Calculations on Hf3NbO8 in Cmmm with DFT (PBEsol) yield a unit cell volume of 250.6 Å³ and a number of formula units Z of 2.

With DFT (PBEsol), we obtain for CdZn4S2Te3 in Cm a cell volume V of 504.2 Å³ and a number of formula units Z of 2.

With DFT (PBE), we obtain for C2NbSc in R-3m, no. 166 a unit-cell volume (hexagonal axes) of 141.4 Å³ and a number of atoms in the cell of 12.

Calculations on chalcopyrite As2BeSi with rMS-RPBEl yield a cell volume of 309.2 Å³ and a number of formula units Z of 4.

With PBE+U, we obtain for Co3EuGa2 in P6/mmm, no. 191 a cell volume of 281.7 Å³ and a number of formula units Z of 3.

With r2SCAN+rVV10, we obtain for Al8As8CaCd7S8 in R3m, no. 160 a unit cell volume (hexagonal axes) of 4381 Å³, a number of formula units Z of 6 and a volume per atom of 22.82 Å³.

With DFT (PBE), we obtain for AgIrF8 in P4212 a cell volume V (Z = 2) of 445.6 Å³.

Calculations on Ga in Cmce with DFT (PBEsol) (remark: doubtful: the k-mesh, or the interpolation on it, may be too coarse) yield a unit cell volume of 155.4 Å³, a number of atoms in the cell of 8 and a volume per atom of 19.42 Å³.

Calculations on FrHMnO10P3 in C2, no. 5 with r2SCAN+U yield a unit-cell volume of 474.2 Å³ and a number of atoms in the cell of 32.

With DFT (PBEsol), we obtain for ScLuAl2O6 in I-42m a unit cell volume (Z = 2) of 191.4 Å³.

With MACE-MPA-0 (machine-learned potential), we obtain for L12 YPd3 in Pm-3m a unit cell volume (4 atoms) of 72.41 Å³.

With PET-OMat-S (machine-learned potential), we obtain for Co3Cr in Pm-3m, no. 221 a volume of the unit cell of 42.90 Å³ and a number of formula units Z of 1.

With DFT (PBEsol), we obtain for Be3P2 in Ia-3, no. 206 a unit cell volume of 1040 Å³, a number of formula units Z of 16 and a volume per atom of 13.00 Å³.

Calculations on Bi2HgS4 in C2/m, no. 12 with r2SCAN+rVV10 yield a volume of the unit cell (14 atoms) of 383.9 Å³.

Calculations on B4FeTb in Pbam, no. 55 with r2SCAN meta-GGA yield a cell volume of 231.4 Å³ and a number of atoms in the cell of 24.

Calculations on Cd4S5Zn in R3m, no. 160 with r2SCAN meta-GGA yield a volume of the conventional unit cell (hexagonal axes) of 724.5 Å³ and a number of formula units Z of 3.

With DFT (PBE), we obtain for C2N2Nb3Ti in P-6m2, no. 187 a volume of the conventional unit cell (8 atoms) of 85.80 Å³ and a volume per atom of 10.73 Å³.

Calculations on wurtzite InP with DFT-LDA yield a cell volume V of 98.44 Å³ and a number of formula units Z of 2.

With r2SCAN meta-GGA, we obtain for FeH6Mg2 in Fm-3m, no. 225 a cell volume V (36 atoms) of 255.5 Å³.

With DFT (PBE), we obtain for SiZr in Cmmm, no. 65 a volume of the conventional unit cell of 72.99 Å³, a number of atoms in the cell of 4 and a volume per atom of 18.25 Å³.

Calculations on Al6Co4NbTa in I4/mmm, no. 139 with PET-OMat-S (machine-learned potential) yield a unit-cell volume (24 atoms) of 319.1 Å³ and a volume per atom of 13.30 Å³.

Calculations on CuAl2-type FeZr2 with r2SCAN meta-GGA yield a conventional cell volume (Z = 4) of 222.8 Å³.

With r2SCAN meta-GGA, we obtain for Li3S4Ta in P63mc, no. 186 a unit cell volume (16 atoms) of 356.3 Å³.

With r2SCAN+U, we obtain for minrecordite C2CaO6Zn a volume of the unit cell (hexagonal axes) of 321.0 Å³ and a number of formula units Z of 3.

Calculations on B2Ga3NP4 in R3m, no. 160 with HSE03 yield a unit cell volume (hexagonal axes, Z = 3) of 446.7 Å³.

With DFT (PBEsol), we obtain for BO3Y in R-3c, no. 167 a unit-cell volume (hexagonal axes) of 352.2 Å³, a number of formula units Z of 6 and a volume per atom of 11.74 Å³.

Calculations on AlS in P63/mmc, no. 194 with optB86b-vdW yield a unit cell volume of 174.7 Å³ and a number of formula units Z of 4.

Calculations on alpha-cristobalite SiO2 in P41212 with non-SCC DFTB (tight binding) yield a unit cell volume of 162.2 Å³, a number of atoms in the cell of 12 and a volume per atom of 13.52 Å³.

Calculations on Mg2ZnN2 in C2/m with r2SCAN meta-GGA yield a unit-cell volume of 265.2 Å³, a number of atoms in the cell of 20 and a volume per atom of 13.26 Å³.

With DFT (PBEsol), we obtain for Mg2Pb10S3Se6Te3 in I4/mmm, no. 139 a unit cell volume of 1346 Å³, a number of formula units Z of 2 and a volume per atom of 28.03 Å³.

Calculations on NbO10Ti5 in Amm2, no. 38 with DFT (PBEsol) yield a unit-cell volume of 368.9 Å³ and a number of formula units Z of 2.

Calculations on CGe2Si in P-6m2, no. 187 with DFT-LDA yield a cell volume (4 atoms) of 75.66 Å³.